{"formula": "Co2NBr", "sg": "P-4m2", "xc": "PET-MAD-S 1.6 (machine-learned potential)", "cell volume (Z = 1) [Å³]": 55.53, "volume per atom [Å³]": 13.88}
{"formula": "ScSbTe", "sg": "P4/nmm", "xc": "SOGGA", "cell volume (Z = 2) [Å³]": 151.9}
{"formula": "C18H24N2O4", "sg": "P-1, triclinic", "xc": "HSE06+D3", "cell volume [Å³]": 414.3, "number of atoms in the cell": 48, "volume per atom [Å³]": 8.631}
{"formula": "Ga2S2Te", "sg": "I4_1md, tetragonal", "xc": "PET-OMAD-S (machine-learned potential)", "cell volume [Å³]": 501.9, "number of atoms in the cell": 20}
{"formula": "Ti7Nb3Ga3Sb3", "sg": "P-62m", "xc": "DFT-r2SCAN", "cell volume (Z = 1) [Å³]": 281.9}
{"formula": "CaAu2AgZn2", "sg": "P-3m1", "xc": "DFT-r2SCAN", "cell volume [Å³]": 114.8, "number of atoms in the cell": 6}
{"formula": "VTaSi2P2", "sg": "P4mm, tetragonal", "xc": "DFT-r2SCAN", "cell volume [Å³]": 84.95, "number of formula units Z": 1}
{"formula": "Ga10Ru4CaSr", "sg": "C2/m, monoclinic", "xc": "DFT-PBEsol", "cell volume [Å³]": 570.0, "number of atoms in the cell": 32}
{"formula": "Co2Hf", "sg": "Fd-3m, cubic", "xc": "CHGNet 0.3.0 (machine-learned potential)", "cell volume (Z = 8) [Å³]": 323.8}
{"formula": "H4NCl", "sg": "P-43m, cubic", "xc": "MS2", "cell volume [Å³]": 56.77, "number of atoms in the cell": 6, "volume per atom [Å³]": 9.461}
{"formula": "BaMo2Ge2", "sg": "I4/mmm", "xc": "DFT-r2SCAN", "cell volume (Z = 2) [Å³]": 222.2}
{"formula": "perovskite FeTiO3", "sg": "Pnma, orthorhombic", "xc": "SevenNet-l3i5 (machine-learned potential)", "remark": "not the ground state", "cell volume [Å³]": 207.3, "number of formula units Z": 4}